DFT results

optB88-vdW predicts that tetragonal Ru2 Si2 Y1 (#139) has a cell volume per atom of 17 Å³ per atom.
r²SCAN+rVV10 predicts that rhombohedral Br2 P2 Ti1 Zr2 (#166) has a cell volume per atom of 21 Å³ per atom.